1. ZrNbTiN3 (P6322): MS-B86bl cell volume V 133.8 Å³, number of atoms in the cell 12
2. lanthanum yttrium oxide (#164): PET-OMat-S (machine-learned potential) cell volume V 151.9 Å³, number of atoms in the cell 10, volume per atom 15.19 Å³
3. B3 N3 Sb2 (#150): r2SCAN+rVV10 cell volume V (8 atoms) 142.1 Å³
4. Ag2 Ge1 Hg1 S1 Te3 (#1): r2SCANh cell volume V (Z = 1) 237.1 Å³
5. La3AcCu2O8 (P4mm): r2SCAN+U cell volume V 206.2 Å³, number of atoms in the cell 14
6. Ni1 Pt1 Ta5 Ti1 (#25): HSE06 cell volume V 131.8 Å³, number of formula units Z 1, volume per atom 16.47 Å³
7. Al3 Bi1 In1 P3 (#156): PBEsol cell volume V 193.0 Å³, number of formula units Z 1
8. Cd1 Mg1 S1 Se1 (#156): PBE cell volume V (4 atoms) 105.6 Å³
9. O6 Pt1 Sc2 Zr1 (#12): r²SCAN cell volume V (Z = 2) 242.4 Å³
10. MgSn7O8 (I4mm): MACE-MPA-0+D3(BJ) (machine-learned potential) cell volume V 573.2 Å³, number of atoms in the cell 32, volume per atom 17.91 Å³
11. Cl7 Fe1 Ni2 (#1): r2SCAN+rVV10 cell volume V (Z = 2) 416.6 Å³
12. Ge1 S4 Sc2 (#69): r²SCAN cell volume V 563.3 Å³, number of atoms in the cell 28, volume per atom 20.12 Å³
13. C1 O1 V1 W1 (#156): PBEsol cell volume V (4 atoms) 45.27 Å³
14. orthorhombic copper(II) sulfide: PBE cell volume V (24 atoms) 412.3 Å³
15. Mo3 Ta1 (#223): PBEsol cell volume V (Z = 2) 129.5 Å³
16. barium orthotitanate (#14): r2SCAN+D4 cell volume V 493.4 Å³, number of atoms in the cell 28
17. Na1 O12 Ta1 W3 (#167): HSE06 cell volume V (hexagonal axes, Z = 6) 1643 Å³
18. C4H8N10O8 (P-1): r2SCAN+rVV10 cell volume V 279.2 Å³, number of atoms in the cell 30
19. Fe2 Mn1 Ni2 Pt3 (#25): SevenNet-0 (machine-learned potential) (remark: not the ground state) cell volume V 106.0 Å³, number of atoms in the cell 8
20. stannite-type copper magnesium tin sulfide: r²SCAN cell volume V (16 atoms) 329.7 Å³, volume per atom 20.61 Å³
21. CsTiNb2W8Si22N44 (Pm): r²SCAN cell volume V (Z = 1) 1052 Å³, volume per atom 13.49 Å³
22. C40 NbSi2 (P6422): MACE-MPA-0 (machine-learned potential) cell volume V (Z = 3) 132.1 Å³, volume per atom 14.68 Å³
23. orthorhombic calcium stannate: HSE06 cell volume V 246.6 Å³, number of atoms in the cell 20
24. SrAg2As2 (I4/mmm): PBE cell volume V 227.5 Å³, number of formula units Z 2
25. rock-salt lanthanum phosphide: PET-MAD-S 1.6 (machine-learned potential) cell volume V 218.8 Å³, number of formula units Z 4
26. Al35 Eu1 N35 O1 (#156): r²SCAN cell volume V (Z = 1) 763.9 Å³
27. CoCu2Al4 (R-3m): EAM (force field) (remark: doubtful: it relaxed to a cell whose proportions differ from the given one's by over 8%) cell volume V (hexagonal axes) 305.0 Å³, number of formula units Z 3, volume per atom 14.53 Å³
28. CaSeO4 (Pbcn): r²SCAN cell volume V 300.0 Å³, number of formula units Z 4
29. N8 Si1 Ti5 (#82): PBE cell volume V (Z = 2) 345.3 Å³
30. Ca2 Co1 N1 Pt1 (#123): HSEsol cell volume V 84.07 Å³, number of formula units Z 1, volume per atom 16.81 Å³
31. Cu2TeSe2 (C2): r2SCAN+rVV10 cell volume V 211.1 Å³, number of formula units Z 2
32. Ca1 Co2 Si2 (#139): r²SCAN cell volume V (10 atoms) 147.7 Å³, volume per atom 14.77 Å³